When thallium platinum oxide (TlPt₃O₄) in Fm3̄m is calculated with r2SCAN meta-GGA, the theoretical band gap is 1.70 eV. We ran r2SCAN meta-GGA on Th2SbN2 in I4/mmm and found that its plasma frequency is 3.88 eV, its rms Fermi velocity is 8.60 ×10⁵ m/s, its resistivity times mean free path is 28.3 ×10⁻¹⁶ Ω m², its lowest plasma frequency is 0.39 eV, its highest plasma frequency is 4.74 eV and its resistivity times mean free path along best axis is 18.9 ×10⁻¹⁶ Ω m². We ran r2SCAN+SOC on francium potassium tantalum telluride (Fr₂KTaTe₄) in I4̄2m and found that its valence split off energy is 0.40 eV, its valence spin splitting is 0.00 meV, its conduction spin splitting is 2 meV and its conduction spin splitting coefficient α is 0.09 eV Å. We ran r2SCAN meta-GGA on zinc beryllium sulfide (ZnBeS₂) in Pmn2₁ and found that its distance to the next valence band is 0.13 eV.